DFT results

LAK run on K₃GdF₆ [P2₁/c, no. 14] finished: net magnetization = 0.70 μB per atom
r2SCAN run on Cu6ZnFe2Si3S12 [I-4] finished: net magnetization = 0.00 μB per atom
r²SCAN+rVV10 run on Sr2MnO3 [Immm], -0.5% uniaxial strain along [010] finished: net magnetization = 0.58 μB per atom
r2SCAN run on CdGaSbS [Pmn2₁, no. 31] finished: net magnetization = 0.00 μB per atom
r²SCAN+rVV10 run on Rb₅Cr₂S₆ [C2/c, no. 15] finished: net magnetization = 0.38 μB per atom
r2SCAN run on Li₃Ni₂In₃ [R3m, no. 160] finished: net magnetization = 0.00 μB per atom
r²SCAN+U+rVV10 run on NiI₃ [R-3, no. 148] finished: net magnetization = 0.00 μB per atom
r2SCAN run on Mo₃Cr₄ [I4/mmm, no. 139] finished: net magnetization = 0.00 μB per atom
r2SCAN run on Fe5Co3 [R-3m] finished: net magnetization = 2.39 μB per atom
r2SCAN run on NiPd2Pt2 [R-3m] finished: net magnetization = 0.47 μB per atom
r2SCAN run on EuSc(BO₃)₂ [R-3, no. 148] finished: net magnetization = 0.60 μB per atom
HSEsol run on Cs2I3O8(IO3) [P21] finished: net magnetization = 0.00 μB per atom
PBEsol run on YFeB [P4/nmm, no. 129] (remark: doubtful: it relaxed to a cell whose proportions differ from the given one's by over 8%) finished: net magnetization = 0.27 μB per atom
r2SCAN run on SrNi₄As₂ [R-3m, no. 166] finished: net magnetization = 0.00 μB per atom
r2SCAN run on CePdPtGe₂ [P4/nmm, no. 129] finished: net magnetization = 0.00 μB per atom
LDA run on Sc₄TiIn₅ [P4/mmm, no. 123] finished: net magnetization = 0.00 μB per atom
r²SCAN+U run on Sr3LaMn2W2O12 [P1] finished: net magnetization = 0.00 μB per atom
r2SCAN run on HoS₂ [P4/nmm, no. 129] (remark: 4f moments left out) finished: net magnetization = 0.00 μB per atom
rVV10 run on Mn₃Te₄ [R-3m, no. 166] finished: net magnetization = 1.77 μB per atom
r²SCAN+rVV10 run on cubic SnP finished: net magnetization = 0.00 μB per atom
r²SCAN+U+rVV10 run on CdMn2Cl6 [P-31m] (remark: the magnetic order is undecided) finished: net magnetization = 0.00 μB per atom
r2SCAN run on Hf₄MnSb₂ [I4/mcm, no. 140] finished: net magnetization = 0.00 μB per atom
HSE06 run on IrCoPb₂ [P4/mmm, no. 123] finished: net magnetization = 0.59 μB per atom
r²SCAN+rVV10 run on VFeRhPt [Pmmm, no. 47], [001] axis strained uniaxially by -0.5% (remark: doubtful) finished: net magnetization = 0.42 μB per atom